Calculated properties

At the EAM (force field) level, PdAu2 (Cmcm) shows a volume of the unit cell of 194.5 Å³ and a number of formula units Z of 4.

According to r²SCAN+D3(BJ), Bi2Te3 (P-3m1) has a volume of the unit cell (5 atoms) of 178.2 Å³.

At the DFT-HSE06 level, WV2CN2 (I4/mmm) shows a volume of the unit cell (12 atoms) of 109.3 Å³.

According to BLYP, KYSe2 (R3m) has a volume of the unit cell (hexagonal axes) of 374.6 Å³ and a number of formula units Z of 3.

According to DFT-r2SCAN, Zr3AgHg2 (Cmmm) has a volume of the unit cell of 249.4 Å³, a number of formula units Z of 2 and a volume per atom of 20.78 Å³.

According to DFT-r2SCAN, CSi4 (I-4m2) has a volume of the unit cell (20 atoms) of 314.9 Å³.

According to DFT-r2SCAN, β-SrSi2 (I41/amd) has a volume of the unit cell of 273.5 Å³ and a number of atoms in the cell of 12.

At the DFT-PBE level, Ca3Zr2O7 (I4/mmm) shows a volume of the unit cell of 345.9 Å³, a number of formula units Z of 2 and a volume per atom of 14.41 Å³.

According to DFT-PBEsol, Co2Al2Si (P-3m1) has a volume of the unit cell of 63.22 Å³ and a number of formula units Z of 1.

At the WC level, RbNa5S6 (Amm2) shows a volume of the unit cell (24 atoms) of 587.3 Å³ and a volume per atom of 24.47 Å³.

At the DFT-PBEsol level, Y2Hf4C3N3 (P2/m) shows a volume of the unit cell of 152.3 Å³ and a number of atoms in the cell of 12.

At the r²SCAN+rVV10 level, SrHfPt2 (P4/mmm) shows a volume of the unit cell of 84.45 Å³ and a number of formula units Z of 1.

According to MACE-MPA-0 (machine-learned potential), Y3LuO8 (Cm) has a volume of the unit cell of 312.2 Å³ and a number of formula units Z of 2.

According to r²SCAN+U+rVV10, TiICl2 (Cmcm) has a volume of the unit cell of 476.2 Å³, a number of atoms in the cell of 16 and a volume per atom of 29.76 Å³.

According to PET-OMat-S (machine-learned potential), α-quartz GeO2 (P3221) has a volume of the unit cell (9 atoms) of 129.5 Å³.

At the DFT-PBE level, Ta5W2C7 (R-3m) shows a volume of the unit cell (hexagonal axes, Z = 3) of 462.1 Å³.

According to r²SCAN-L, rock-salt ThC (Fm-3m) has a volume of the unit cell (Z = 4) of 154.0 Å³.

According to DFT-PBEsol, BeHgGe2As4 (I-42m) has a volume of the unit cell of 355.2 Å³ and a number of atoms in the cell of 16.

At the DFT-PBEsol level, CdZnNb2S7 (C2) shows a volume of the unit cell (Z = 2) of 509.9 Å³.

According to DFT-r2SCAN, CaYMg2 (Fm-3m) has a volume of the unit cell of 468.2 Å³, a number of atoms in the cell of 16 and a volume per atom of 29.26 Å³.

At the DFT-PBEsol level, Ni3Ag2Al (C2/m) shows a volume of the unit cell of 154.7 Å³ and a number of formula units Z of 2.

At the DFT-PBE level, Pt (Fm-3m) shows a volume of the unit cell of 62.59 Å³ and a number of atoms in the cell of 4.

At the DFT-r2SCAN level, Y4CdGa3 (Imm2) shows a volume of the unit cell of 394.6 Å³, a number of formula units Z of 2 and a volume per atom of 24.66 Å³.

At the DFT (LDA) level, C44H34N2Se6 (P-1) shows a volume of the unit cell (Z = 1) of 821.5 Å³.